Simulation summary

Cs2PbZn2S4 [C2/m]; r2SCAN; minimum first-shell distance around Pb 2.951 Å; maximum distance from Pb to its first-shell neighbors 3.084 Å